Calculated properties

With r2SCAN+rVV10 shifted to the HSE06 gap, we obtain for monoclinic C2H8I2N4S2 [C2/c] a refractive index n (λ → ∞) of 2.05, a clamped-ion dielectric permittivity ε(∞) of 4.20, an index of refraction n for 589 nm light of 2.17, an optical birefringence (λ → ∞) of 0.521, a double refraction for 589 nm light of 0.648 and an Abbe number Vd of 11. With r2SCAN+U shifted to the HSE06 gap, we obtain for Cu2CoCrO4 [P-3m1] a refractive index n (λ → ∞) of 2.60, a clamped-ion dielectric permittivity ε(∞) of 6.77, an index of refraction n for 589 nm light of 2.84, an optical birefringence (λ → ∞) of 0.195, a double refraction for 589 nm light of 0.269 and a direct-transition absorption onset at α = 1 × 10⁴ cm⁻¹ of 3.07 eV. Calculations on trigonal EuTiSbO6 [P312] with r2SCAN shifted to the HSE06 gap yield a refractive index n (λ → ∞) of 1.99, a clamped-ion dielectric permittivity ε(∞) of 3.95, an index of refraction n for 589 nm light of 2.05, an optical birefringence (λ → ∞) of 0.062, a double refraction for 589 nm light of 0.065 and an Abbe number Vd of 19. With r2SCAN shifted to the HSE06 gap, we obtain for Na2TcF7 [C2/c] a refractive index n (λ → ∞) of 1.57, a clamped-ion dielectric permittivity ε(∞) of 2.48, an index of refraction n for 589 nm light of 1.59, an optical birefringence (λ → ∞) of 0.035, a double refraction for 589 nm light of 0.038 and an Abbe number Vd of 39. Calculations on monoclinic NaInW2O8 [P2/c] with r2SCAN shifted to the HSE06 gap yield a refractive index n (λ → ∞) of 2.07, a clamped-ion dielectric permittivity ε(∞) of 4.28, an index of refraction n for 589 nm light of 2.12, an optical birefringence (λ → ∞) of 0.060, a double refraction for 589 nm light of 0.064 and an Abbe number Vd of 28. With r2SCAN+rVV10 shifted to the HSE06 gap, we obtain for monoclinic Li(XeF2)3(AsF6) [P21] a refractive index n (λ → ∞) of 1.58, a clamped-ion dielectric permittivity ε(∞) of 2.51, an index of refraction n for 589 nm light of 1.61, an optical birefringence (λ → ∞) of 0.079, a double refraction for 589 nm light of 0.086 and an Abbe number Vd of 38. With r2SCAN+rVV10 shifted to the HSE06 gap, we obtain for trigonal HgPdCl6 [P-31c] a refractive index n (λ → ∞) of 2.28, a clamped-ion dielectric permittivity ε(∞) of 5.20, an index of refraction n for 589 nm light of 2.55, an optical birefringence (λ → ∞) of 0.003, a double refraction for 589 nm light of 0.026 and a direct-transition absorption onset at α = 1 × 10⁴ cm⁻¹ of 2.38 eV. Calculations on tetragonal AcPaMo2O8 [I-4] with r2SCAN+U shifted to the HSE06 gap yield a refractive index n (λ → ∞) of 2.43, a clamped-ion dielectric permittivity ε(∞) of 5.91, an index of refraction n for 589 nm light of 3.09, an optical birefringence (λ → ∞) of 0.040, a double refraction for 589 nm light of 0.319 and a direct-transition absorption onset at α = 1 × 10⁴ cm⁻¹ of 2.04 eV.